Calculated properties

* Sc6Fe16Ga7Ge (Fm-3m): r²SCAN, quasi-harmonic to first order mean linear thermal expansion at 300 K by r2SCAN 8.7 10⁻⁶/K, mean linear thermal expansion from 300 to 1000 K by r2SCAN 9.1 10⁻⁶/K, mean Grüneisen parameter at 300 K by r2SCAN 1.07, thermal pressure coefficient at 300 K by r2SCAN 2.85 MPa/K
* antiperovskite Lu3AlC (Pm-3m): r²SCAN, quasi-harmonic to first order mean linear thermal expansion at 300 K by r2SCAN 7.37 10⁻⁶/K, mean linear thermal expansion from 300 to 1000 K by r2SCAN 8.0 10⁻⁶/K, mean Grüneisen parameter at 300 K by r2SCAN 1.16, thermal pressure coefficient at 300 K by r2SCAN 2.06 MPa/K